TaV2C (Cmcm) was studied in r²SCAN, where its magnetic moment per atom equals 0.00 μB/atom.

Within r²SCAN, a neutral missing ruthenium atom (v_Ru) in LaRu3Si2 (P6/mmm) (Ru-rich limit) is found to have a defect formation energy without geometry optimisation of 1.95 eV and a ΔM_tot of 0.0 μB.

Ba4AlIr2O10 (Cmc21) was studied in r²SCAN, where its average partial charge on barium by Bader partitioning equals 1.60 e, its average partial charge on aluminum by Bader partitioning equals 2.57 e, its average partial charge on iridium by Bader partitioning equals 1.74 e and its average partial charge on oxygen by Bader partitioning equals -1.25 e.

Y4Se2S (R-3m) was studied in r2SCAN+rVV10, where its spectral extent of optical hyperbolicity equals 0.00 eV and its average interband ε₂ between 800 and 2500 nm equals 28.

Within r2SCAN+U and HSE06, AgZnNiF6 (C2/c) is found to have a maximum polar-mode LO frequency ωLO of 513 cm^-1.

The sodium interstitial (Na_i) in hexagonal SrAl2O4 (P63) was studied in a hydrogen-like model (on r2SCAN's band mass) (remark: a hydrogen-like estimate), where its donor ionisation energy (EC − ED) equals 0.06 eV and its depth of the deepest CTL from the closest band edge equals 0.06 eV.

A lanthanum-on-zinc antisite (La_Zn) in LaZn3As3 (Pnma) (4c position, (x, y, z) = (0.05, 0.25, 0.77), growth chemical potentials minimizing the defect's E_form) was studied in r2SCAN with HSE06 band edges (remark: further charges may be stable), where its charge-state +1 formation energy (EF at the VB maximum) equals 1.32 eV and its charge-state 0 formation energy (EF at the VB maximum) equals 1.76 eV.

CaZrB4 (P6/mmm) was studied in r²SCAN, where its imaginary part of the interband dielectric function at 3 eV equals 11 and its imaginary part of the interband dielectric function at 5 eV equals 9.9.

Within r²SCAN, a (100)-oriented surface of YScAu6 (Pmm2) (ScAu3-terminated, with YAu3 beneath) is found to have an E_vac − EF of 4.37 eV.

C7H8O4 (P21/c) was studied in r2SCAN+rVV10, where its n(C 2p) per atom summed over filled states equals 2.7, its normalized first moment of the occupied C 2p projected density of states about the VBM equals -3.87 eV, its n(H 1s) per atom summed over filled states equals 0.8, its normalized first moment of the occupied H 1s projected density of states about the VBM equals -4.07 eV, its n(O 2p) per atom summed over filled states equals 4.3 and its normalized first moment of the occupied O 2p projected density of states about the VBM equals -3.58 eV.

Within r²SCAN, Ba3Ag3In8 (Immm) is found to have an imaginary part of the interband dielectric function at 0.5 eV of 37, an imaginary part of the interband dielectric function at 0.75 eV of 44, an imaginary part of the interband dielectric function at 1 eV of 39, an imaginary part of the interband dielectric function at 1.25 eV of 33, an imaginary part of the interband dielectric function at 1.5 eV of 30 and an imaginary part of the interband dielectric function at 2 eV of 22.

La2Zn2Al (Cmmm) was studied in r²SCAN, where its average partial charge on lanthanum by Bader partitioning equals 1.18 e, its average partial charge on zinc by Bader partitioning equals -0.80 e and its average partial charge on aluminum by Bader partitioning equals -0.78 e.

Within r²SCAN, Sc5Hf5Si6 (Amm2) is found to have a ρ × λ (worst axis) of 26.0 ×10⁻¹⁶ Ω m².

The 121Sb Mössbauer parameters of Tl4Pa3SbO12 (Im-3m) was studied in r²SCAN, where its Sb isomer shift relative to InSb equals 7.37 mm/s and its quadrupole coupling eQV_zz at the Sb site equals 0.00 mm/s.

α-Ta was studied in r²SCAN, where its density of states within about 0.2 eV of the Fermi energy equals 1.276 states/eV per atom, its Fermi-surface average of vF equals 6.140 10⁵ m/s, its direction-averaged Drude plasma frequency equals 8.871 eV and its direction-averaged ρλ equals 4.322 10⁻¹⁶ Ω m². Measurements on it find a plasma energy of 6.2 eV.

Conduction electrons in Sb2Te5 (C2/m) was studied in r2SCAN + SOC (remark: The undoped crystal's own electrons and holes change the coefficient by 10 μV/K or more up to 10¹⁹ per cm³ at 600 K and up to 10¹⁹ at 900 K, and the second set's often at heavier doping and lower temperature too. Those values hang on the gap, and on giving electrons and holes the same relaxation time. r2SCAN usually makes a gap too narrow. HSE06 gives these bands a gap of 0.49 eV), where its 300 K Seebeck coefficient when doped to 1e+18 carriers per cubic centimeter equals -361 μV K⁻¹, its 300 K Seebeck coefficient when doped to 1e+19 carriers per cubic centimeter equals -177 μV K⁻¹ and its 300 K Seebeck coefficient when doped to 1e+20 carriers per cubic centimeter equals -60 μV K⁻¹.

LiSr6Ga6TaO18 (R-3) (start: r²SCAN) was studied in G0W0 from r2SCAN, where its minimum direct G0W0 band gap (r2SCAN starting point) equals 6.14 eV and its r2SCAN-based G0W0 direct–fundamental gap difference equals 0.02 eV.

PtRh2S4 (Fd-3m) was studied in r²SCAN, where its plasma frequency ωp equals 3.14 eV, its root-mean-square Fermi velocity equals 3.53 ×10⁵ m/s and its figure of merit ρ0λ equals 19.9 ×10⁻¹⁶ Ω m².

An aluminum-on-tellurium antisite (Al_Te) in chalcopyrite CuAlTe2 was studied in r2SCAN+rVV10 with HSE06 band edges (remark: further charges may be stable), where its emission FWHM at room temperature for hole capture in charge state -1 equals 0.24 eV.

Fe5Pt4Au (P4/mmm) was studied in r²SCAN, where its elastic constant C11 equals 366 GPa, its elastic constant C12 equals 87.2 GPa, its elastic constant C13 equals 160 GPa, its elastic constant C33 equals 284 GPa, its elastic constant C44 equals 94.2 GPa and its elastic constant C66 equals 43.7 GPa.

Within r²SCAN, BaMg2Pt2 (I4/mmm) is found to have an elastic constant C11 of 102 GPa, an elastic constant C12 of 43.1 GPa, an elastic constant C13 of 57.8 GPa, an elastic constant C33 of 114 GPa, an elastic constant C44 of 30.5 GPa and an elastic constant C66 of 34.4 GPa.

Within HSE, KMn5Br12 (C2/m) is found to have a theoretical bandgap Eg for a single spin orientation of 4.76 eV.

Within r²SCAN, ScIn3S6 (R3) (temp. 300 K) is found to have a κL,a of 2.6 W/(m·K), a lattice contribution to the b-axis thermal conductivity of 2.6 W/(m·K) and a κ_lat (c axis) of 3.1 W/(m·K).

P42/nmc HfO2(001) on P63/mmc BN(0001) was studied in r2SCAN+rVV10 with HSE06 band edges, where its valence band offset ΔEv (positive if lower in BN) equals -2.25 eV and its conduction band offset ΔEc (positive if lower in BN) equals -1.47 eV.